- IrTiGeSi (No. 99): HSE06 hybrid DFT lowest optical phonon at the zone centre (negative if imaginary) 70.99 cm⁻¹
- MgPt9Al2 (P4/mmm), neutral Al vacancy, 48-atom cell, from the pure elements: HSE06 hybrid DFT (remark: doubtful: it includes the strain energy of another functional's geometry) formation energy 4.13 eV
- vanadium oxyhydroxide (VO(OH)) (No. 7): r2SCAN+U largest atomic moment 1.50 μB, magnetisation 0.00 T, lead of parallel spins over the best other order -13 meV per magnetic atom
- Sc2O2Te (No. 139): HSE06+SOC undoped conductivity over relaxation time (a, 300 K) 0.00044 ×10¹⁸ per Ω m s, undoped conductivity over relaxation time (a, 600 K) 0.19 ×10¹⁸ per Ω m s, undoped conductivity over relaxation time (a, 900 K) 1.7 ×10¹⁸ per Ω m s, undoped conductivity over relaxation time (c, 300 K) 8.5e-06 ×10¹⁸ per Ω m s, undoped conductivity over relaxation time (c, 600 K) 0.0033 ×10¹⁸ per Ω m s, undoped conductivity over relaxation time (c, 900 K) 0.027 ×10¹⁸ per Ω m s
- Ca4GeSi (R-3m): r2SCAN meta-GGA isochoric specific heat at 298 K 0.543 J/(g K)
- Sc4Ru4Ga (I4mm): r2SCAN meta-GGA density 7.43 g/cm³, energy above competing phases -17 meV/atom, cohesive energy 5.53 eV/atom, states at Fermi level 0.39 per eV per atom
- La4Al2O9 (P21/c), Al on La's site, site 4e at 0.47 0.58 0.19, in the growth that favours it most: r2SCAN with HSE06 band edges (remark: further charges may be stable) formation energy with Fermi level in mid gap 3.06 eV
- Cu2IrZr (No. 139): r2SCAN meta-GGA theoretical band gap with spin-orbit coupling 0.00 eV
- BiBa2Sb2 (No. 71): r2SCAN+rVV10 elastic constant (C11) 60.0 GPa, elastic constant (C12) 36.4 GPa, elastic constant (C13) 26.3 GPa, elastic constant (C22) 66.3 GPa, elastic constant (C23) 14.1 GPa, elastic constant (C33) 78.5 GPa
- BiAuRb2 (No. 63): r2SCAN+rVV10 electron mass (along b) 0.25 m_e, electron mass (along c) 0.25 m_e, electron mass (along a) 0.32 m_e
- TlK2BSe3 (No. 11): r2SCAN+rVV10 field gradient Vzz (B) 2.29 ×10²¹ V/m², field gradient's asymmetry (B) 0.03, quadrupole coupling size (B) 2.25 MHz, highest NQR line (B) 1.13 MHz
- PuPt4Au (F-43m): r2SCAN meta-GGA plasma frequency 3.65 eV, rms Fermi velocity 3.41 ×10⁵ m/s, resistivity times mean free path 17.1 ×10⁻¹⁶ Ω m², spin polarisation of current -52 %